We ran DFT-r2SCAN on LiCu3TiTe4 [#215] and found that its conventional cell volume is 225.5 Å³, its number of formula units Z is 1 and its volume per atom is 25.06 Å³.
We ran r2SCAN+U on FeSc2GaO6 [#33] and found that its conventional cell volume (40 atoms) is 458.0 Å³ and its volume per atom is 11.45 Å³.
When Rb5Sc3Sb2Se10 [C2/m] is calculated with r2SCAN+rVV10, the conventional cell volume (40 atoms) is 1138 Å³ and the volume per atom is 28.45 Å³.
When La2GeTe4 [#63] is calculated with r2SCAN+rVV10, the conventional cell volume is 4281 Å³ and the number of atoms in the cell is 140.
We ran DFT-PBEsol on FeNiF4 [#65] and found that its conventional cell volume is 137.4 Å³ and its number of formula units Z is 2.
We ran DFT-PBEsol on FeAsI [Pmn21] and found that its conventional cell volume (6 atoms) is 112.3 Å³.
When B2 RuAl [Pm-3m] is calculated with PET-OMat-S (machine-learned potential), the conventional cell volume is 27.13 Å³, the number of formula units Z is 1 and the volume per atom is 13.57 Å³.
When zinc-blende GaAs [F-43m] is calculated with PET-OMat-S+D3(BJ) (machine-learned potential), the conventional cell volume (8 atoms) is 183.7 Å³ and the volume per atom is 22.97 Å³.
When KAgF2 [#164] is calculated with PET-MAD-S 1.6 (machine-learned potential), the conventional cell volume is 66.58 Å³ and the number of formula units Z is 1.
We ran r2SCAN+rVV10 on Cd2SbP2Br [#15] and found that its conventional cell volume (24 atoms) is 625.9 Å³ and its volume per atom is 26.08 Å³.
When Mo5As4 [#87] is calculated with PET-OMat-S (machine-learned potential), the conventional cell volume is 308.9 Å³ and the number of atoms in the cell is 18.
We ran TPSS on V4CN3 [#221] and found that its conventional cell volume (Z = 1) is 70.03 Å³.
We ran DFT-r2SCAN on Zr4IrZn3 [#47] (remark: doubtful: it relaxed to a cell whose proportions differ from the given one's by over 8%) and found that its conventional cell volume is 145.6 Å³ and its number of atoms in the cell is 8.
We ran DFT-HSE06 on Li10SiP2S12 [P42mc] and found that its conventional cell volume (50 atoms) is 958.5 Å³.
We ran r2SCAN+D3(BJ)-ATM on AuAlSe2 [I-42d] and found that its conventional cell volume is 383.0 Å³ and its number of formula units Z is 4.
We ran DFT-r2SCAN on FeCo2As [Fm-3m] and found that its conventional cell volume is 192.0 Å³ and its number of atoms in the cell is 16.
We ran vdW-DF2 on ZnTlAlSeTe3 [#1] and found that its conventional cell volume is 245.3 Å³ and its number of atoms in the cell is 7.
When Sc2SnO5 [Cc] is calculated with r2SCAN+rVV10, the conventional cell volume is 389.1 Å³, the number of atoms in the cell is 32 and the volume per atom is 12.16 Å³.
When Ti2NbAl5 [#47] is calculated with DFT-PBEsol, the conventional cell volume is 126.2 Å³ and the number of formula units Z is 1.
When Sc2GeO5 [#15] is calculated with DFT-r2SCAN, the conventional cell volume (96 atoms) is 1218 Å³.
We ran HSEsol on LiMg26Se26At [F-43m] and found that its conventional cell volume (Z = 4) is 5648 Å³.
We ran DFT-PBEsol on SiC [#44] and found that its conventional cell volume (8 atoms) is 89.98 Å³ and its volume per atom is 11.25 Å³.
When PdSbSe [P213] is calculated with PET-MAD-S 1.6 (machine-learned potential), the conventional cell volume (12 atoms) is 262.1 Å³ and the volume per atom is 21.84 Å³.
When In4GaP4As [#44] is calculated with DFT-PBE, the conventional cell volume is 517.1 Å³ and the number of formula units Z is 2.